DFT results

C$_{18}$H$_{16}$Cl$_2$N$_2$O$_{10}$ (space group #2) by r2SCAN+rVV10 → average net Bader charge per C atom 0.34 e, average net Bader charge per H atom 0.16 e, average net Bader charge per O atom -0.91 e, average net Bader charge per N atom 0.39 e, average net Bader charge per Cl atom -0.21 e
SrTiPt intermetallic (space group #129) by DFT-PBEsol → near-Fermi-level density of states (DOS, window half-width ≈ 0.2 eV) 1.002 states/eV per atom, G$_{VRH}$ 26.04 GPa, Young's modulus (Voigt–Reuss–Hill average) 67.69 GPa, elastic stiffness coefficient c$_{11}$ 124.1 GPa, elastic stiffness coefficient c$_{12}$ 46.44 GPa, elastic stiffness coefficient c$_{13}$ 39.98 GPa